Computed values

Compound, Symmetry, Case, Theory, Remark, Magnetic moment [μB per atom], measured
triclinic PaLaSr₂₃Te₇O₄₈, P1̄, -, r2SCANh, -, 0.0, -
monoclinic V₃GaO₉, C2/c, -, DFT (r2SCAN), -, 0.0, -
SiS2, P42/nmc, -, r2SCAN+rVV10, -, 0.0, -
orthorhombic Fe₂MgO₄, Imma, -, B3LYP, -, 0.0, "Fe2MgO4 (spinel, Fd-3m): saturation moment per atom 0.157 μB"
Y5Zr4Co4, I4/m, -, DFT (r2SCAN), -, 0.3, -
hexagonal SnPtNd, P6̄2m, -, DFT (r2SCAN), 4f moments left out, 0.0, -
orthorhombic Cs₃V₄O₁₄Te₂Cl, Pnnm, -, r2SCAN+U, -, 0.0, -
tetragonal OsMnNa₂O₆, I4/m, -, r2SCAN+U, -, 0.3, -
orthorhombic TcTi₁₁Pb₁₂O₃₅F, Fmm2, -, DFT (r2SCAN), -, 0.0, -
C14 Mn₂Hf, -, -, vdW-DF3-opt2, -, 0.3, -
orthorhombic FeCs₂Te₃, Cmcm, -, r2SCAN+rVV10, -, 0.0, -
tetragonal TiRhSbO₆, P4₂nm, -, r2SCAN+U, -, 0.0, -
NaFeGe2O6, C2/c, "(001) surface, 10.5 Å film", DFT-PBEsol, not the ground state, 0.5, -